DFT results

Sn3HfS8 in Pm, point defect In_{Sn} (site 2 of 3), 1-in-6 replacement | r²SCAN+D3(BJ) | lattice constant a 6.409 Å | lattice constant b 3.647 Å | lattice constant c 11.67 Å | mean distance from the doped site to its 6 nearest neighbours 2.613 Å | change in volume per atom -1.217 %
Mn4VNb3 in P4/mmm | DFT (r2SCAN) | interband ε2 (0.5 eV) 55 | interband ε2 (0.75 eV) 39 | interband ε2 (1 eV) 35 | interband ε2 (1.25 eV) 33 | interband ε2 (1.5 eV) 35 | interband ε2 (2 eV) 32
W2Co5Rh in Amm2 | DFT (r2SCAN) | mean Bader basin volume (W) 13.5 Å³ | mean Bader basin volume (Co) 10.9 Å³ | mean Bader basin volume (Rh) 14.6 Å³
Ag2BaSi2 in I4/mmm | DFT (r2SCAN) | lowest optical phonon at the zone centre (negative if imaginary) 64.62 cm⁻¹
Ca5Sb2Te2 in Cmce | r²SCAN + SOC | valence spin splitting 0.00 meV | valence spin splitting coefficient α 0.00 eV Å | conduction spin splitting 0.00 meV | conduction spin splitting coefficient α 0.00 eV Å
KRbTlI3 in C2/c | r²SCAN+SOC (remark: doubtful: it includes the strain energy of another functional's geometry) | energy of mixing from K2TlI3 and Rb2TlI3 in the Immm structure 1.118 meV/atom
P63/mmc Ru(10-10) on C2/c CaAl4O7(100) | r²SCAN+rVV10 (remark: this method failed a lab check: work of separation) | work of separation 1.41 J/m²
(010) GaLiSiO4 surface in Pna21, terminated by Li (out of LiGa), with O, SiO2, O, Ga (out of LiGa) and LiGa beneath, from the bulk band edges | hybrid DFT (HSE06) | surface electron affinity 2.38 eV
Sr4SbAsN in Cmcm | r²SCAN+rVV10 | sizes of spin moments (with spin-orbit coupling, N) 0.40 μB | net spin moment (with spin-orbit coupling) 0.43 μB per formula unit
InPd2Ti3O in Fd-3m | DFT (PBEsol) | bulk modulus 171 GPa
Zn3Ga2Se6 in C2, (10-2) surface | DFT (r2SCAN) | surface energy 0.44 J/m²
orthorhombic MgGeN2, point defect Tb_{Mg} | r²SCAN with HSE06 band edges (remark: 4f levels left out) | transition level above valence band (+1/0) 4.09 eV | transition level below conduction band (+1/0) 0.05 eV